Bi2ScO4Br [No. 123], lead incorporated on the bismuth sublattice (Pb_Bi) by the study of a defect (r2SCAN, against HSE06's band edges, with one trapped carrier's self-interaction removed) → mid-gap defect formation energy in the most favourable chemical-potential limit 0.72 eV
tetragonal lead titanate, +2% biaxial strain parallel to (001) by vdW-DF2 (remark: doubtful) → electron effective mass 0.81 m_0
Li2NbBiO6 [No. 148] by DFT (PBE) → static k value 45.2
TiZrN2 [No. 187], in the HfZrN2 lattice by WC (remark: doubtful) → avg. Fermi velocity vF 3.824 10⁵ m/s
cubic sodium zinc fluoride by DFT (PBE) → shear modulus (VRH average) 29.50 GPa, Hill-averaged Young's modulus 78.10 GPa, c11 129.5 GPa, c12 46.12 GPa, c44 23.33 GPa
LiMgPdAl [No. 216], pair: Al Mg by a learned potential, in random cells that it relaxed and DFT didn't → ordering energy E_ord calculated with an ML potential 9 meV/atom
Mg3Cd3S5Se [No. 156], neutral magnesium vacancy (V_Mg) (next to 1 S and 3 Se), cell size N_atoms = 36 by DFT (PBE) → net spin magnetization integrated over the cell 1.986 μ_B, highest spin magnetic moment among all atomic sites 0.291 μ_B
Na2Te [Fm-3m] by DFT (PBE) → modulus of elasticity in shear 11 GPa, tensile modulus 28 GPa